crystal	symmetry	functional	plasma frequency [eV]	√⟨v_F²⟩ [×10⁵ m/s]	ρ_0 × λ [×10⁻¹⁶ Ω m²]	minimum plasma frequency [eV]	Drude plasma energy (maximum over directions) [eV]	resistivity–mean free path product along the best axis [×10⁻¹⁶ Ω m²]
monoclinic Pd₂Ni₇Fe₃	C2/m	r2SCAN	5.57	3.95	9.03	4.77	6.64	5.05